Computed values

an AlGa3N4(010) [Cm] [wurtzite (11-20)]/BaO2(001) [I4/mmm] junction was studied in r2SCAN+rVV10, where its work of separation equals 1.49 J/m², its shortest distance across equals 1.89 Å and its interface dipole equals 2.38 eV.
a Ga2O3(100) [C2/m]/Al2O3(100) [C2/m] junction was studied in r2SCAN+rVV10, where its work of separation equals 1.72 J/m², its shortest distance across equals 1.97 Å and its interface dipole equals -0.183 eV.
a Re(0001) [P6_3/mmc]/Fe3Al(111) [Fm-3m] junction was studied in r2SCAN+rVV10, where its work of separation equals 4.25 J/m², its shortest distance across equals 2.42 Å and its contact potential equals 1.46 eV.
a HfS2(0001) [P-3m1]/Na2S(111) [Fm-3m] junction was studied in r2SCAN+rVV10, where its work of separation equals 0.32 J/m², its shortest distance across equals 2.79 Å and its interface dipole equals 1.42 eV.
an AuSn(0001) [P6_3/mmc]/Cu(111) [Fm-3m] junction was studied in r2SCAN+rVV10, where its work of separation equals 2.60 J/m², its shortest distance across equals 2.54 Å and its contact potential equals -0.204 eV.
Within r2SCAN+rVV10, P63/mmc Hf(0001) on Cmc21 Ca3Ti2O7(100) (remark: this method failed a lab check: work of separation) is found to have a work of separation of 1.91 J/m².
a LuIr2(111) [Fd-3m]/MgF2(101) [P4_2/mnm] junction was studied in r2SCAN+rVV10 (remark: this method failed a lab check: work of separation), where its work of separation equals 1.24 J/m².
R-3m PtCoO2(01-12) on Cmcm CaSO4(100) was studied in r2SCAN+rVV10 (remark: this method failed a lab check: work of separation), where its work of separation equals 0.94 J/m².
Within r2SCAN+rVV10, an OsP2(001) [Pnnm]/Cs2PtC2(10-10) [P-3m1] junction is found to have a work of separation of 0.51 J/m², a shortest distance across of 3.61 Å and an interface dipole of 2.78 eV.
Within r2SCAN+rVV10, a MnTiO3(01-12) [R-3]/AlInN2(100) [Pmc2_1] [wurtzite (11-20)] junction is found to have a work of separation of 2.98 J/m², a shortest distance across of 1.77 Å and an interface dipole of -0.79 eV.
a LaAlO3(100) [Pm-3m]/BaO(100) [Fm-3m] junction was studied in r2SCAN+rVV10, where its work of separation equals 2.90 J/m², its shortest distance across equals 1.84 Å and its interface dipole equals 2.41 eV.
Within r2SCAN+rVV10, a CaS(100) [Fm-3m]/CsPbCl3(100) [Pm-3m] junction is found to have a work of separation of 0.671 J/m², a shortest distance across of 2.83 Å and an interface dipole of -0.267 eV.
Within r2SCAN+rVV10, a Bi(0001) [R-3m]/AgAlS2(110) [I-42d] junction (remark: this method failed a lab check: work of separation) is found to have a work of separation of 0.38 J/m².
4H SiC(0001)A on P63/mmc MoTe2(0001) was studied in r2SCAN+rVV10, where its work of separation equals 0.68 J/m², its shortest distance across equals 2.12 Å and its interface dipole equals 0.65 eV.
Within r2SCAN+rVV10, a ZnSe(110) [F-43m]/ScAlN2(110) [Pmc2_1] [wurtzite (10-10)] junction is found to have a work of separation of 1.05 J/m², a shortest distance across of 1.97 Å and an interface dipole of 1.90 eV.
Fm-3m BaF2(111) on Fm-3m PbS(111) was studied in r2SCAN+rVV10, where its work of separation equals 0.283 J/m², its shortest distance across equals 3.10 Å and its interface dipole equals -0.122 eV.